First-principles data

crystal & space group & method & hole mass (along b) [m_e] & hole mass (along c) [m_e] \\
\hline
Ca2Ti6O11N2 & Cm & r2SCAN & 0.42 & 3.4 \\